DFT results

crystal; space group; system; method; remark; result
CaMg14Zr; P4/mmm; -; r2SCAN; -; atomic volume 23.3 Å³/atom
hexagonal Y3Ge5; P-62c, #190; -; r2SCAN; -; "Ge–Ge nearest-neighbor distance 2.55 Å; Y–Ge nearest-neighbor distance 2.95 Å"
Bi1 Rh1 S1; P2_13, #198; excess electron self-trapped as a small polaron; r2SCAN; no self-trapped carrier was found; E_trap 0.00 eV
C3 N3 Ti5 W1; P4mm, #99; -; r²SCAN+SOC; -; formation energy from the elements -1.29 eV per atom
NaGe2N3; Cmc21; -; HSE06; -; calculated VBM–CBM gap 4.01 eV
Cd1 Cl6 Mn2; C2/m, #12; -; r²SCAN+U+rVV10; -; electron band mass 0.56 m_e
Ba1 Cu1 Si1; P-6m2, #187; -; PBEsol; -; "e-ph resistivity at 300 K (I ∥ ab) 25.54 uOhm cm; phonon contribution to the c-axis resistivity at 300 K 264.4 uOhm cm; electron-phonon interaction constant lambda 0.533; mean free path of electrons at 300 K 5.016 nm"
F3 O3 V2; P1, #1; -; r²SCAN+U; -; "single-crystal elastic constant C45 -9.7 GPa; single-crystal elastic constant C46 -5.0 GPa; single-crystal elastic constant C56 9.9 GPa"